Computed values

We ran r²SCAN+rVV10 on BaAu2Bi2 (space group P4/nmm) and found that its net magnetic moment is 0.00 μB per formula unit.
When (H3O)Fe2O(AsF6)4F (space group Pmc21) is calculated with r²SCAN+U+rVV10, the net magnetic moment is 0.00 μB per formula unit.
We ran PBEsol on tungstic oxide (space group P6/m) and found that its net magnetic moment is 0.00 μB per formula unit.
We ran r2SCAN on the Mn-Fe-Ni compound MnFe2Ni9 (space group P4/mmm) and found that its net magnetic moment is 16.06 μB per formula unit.
We ran PBE on La2MnFeSn2 (space group P-4m2) (remark: another spin order may be lower) and found that its net magnetic moment is 6.1 μB per formula unit.
We ran r2SCAN on the iron aluminum silicide FeAlSi (space group Fdd2) and found that its net magnetic moment is 1.00 μB per formula unit.
When the magnesium zinc platinum oxide Mg3Zn5Pt4O16 (space group Cm) is calculated with r2SCAN, the net magnetic moment is 0.00 μB per formula unit.
When the lanthanum bismuth aluminum oxide LaBiAl2O6 (space group Imm2) is calculated with r2SCAN, the net magnetic moment is 0.00 μB per formula unit.
When AgFeS2 (space group I-42d) is calculated with r²SCAN+rVV10, the net magnetic moment is 0.00 μB per formula unit.
When the copper cobalt selenide Cu2CoSe3 (space group C2/m) is calculated with r²SCAN+rVV10, the net magnetic moment is 0.00 μB per formula unit.
We ran r2SCAN on the Ti-Nb-Zn compound Ti2Nb2Zn (space group I4/mmm) and found that its net magnetic moment is 0.00 μB per formula unit.
We ran r2SCAN on AlSi31 (space group I-43m) and found that its net magnetic moment is 0.00 μB per formula unit.
We ran rev-vdW-DF2 on LaRu4P12 (space group Im-3) and found that its net magnetic moment is 0.00 μB per formula unit.
We ran r2SCAN on NdRh6Sb4 (space group P-6m2) (remark: 4f moments left out) and found that its net magnetic moment is 0.00 μB per formula unit.
When olivine cadmium orthogermanate is calculated with HSE06, the net magnetic moment is 0.00 μB per formula unit.
We ran r²SCAN+rVV10 on NbIBr3 (space group Immm) and found that its net magnetic moment is 0.00 μB per formula unit.
When the molybdenum nickel arsenide MoNiAs2 (space group P21/m) is calculated with PBE, the net magnetic moment is 0.00 μB per formula unit.
We ran r2SCAN on L21 Co2FeAl and found that its net magnetic moment is 5.03 μB per formula unit.
We ran r2SCAN on Sr3Ga2N2H (space group I4/mmm) and found that its net magnetic moment is 0.00 μB per formula unit.
When U3Pd3Sb4 (space group I-43d) is calculated with r2SCAN, the net magnetic moment is 0.00 μB per formula unit.
When the Fe-Ni-Pt compound Fe2NiPt6 (space group Fmmm) is calculated with r2SCAN, the net magnetic moment is 9.71 μB per formula unit.
We ran r2SCAN on the Ta-Al compound Ta6Al7 (space group R-3m) and found that its net magnetic moment is 0.00 μB per formula unit.
When the potassium sodium chromium oxide KNa2CrO4 (space group I-42m) is calculated with r²SCAN+rVV10 (remark: other calculations of this phase find no net moment), the net magnetic moment is 1.00 μB per formula unit.
We ran r2SCAN on the Co-Ni-Rh compound Co4NiRh (space group P-6) and found that its net magnetic moment is 8.83 μB per formula unit.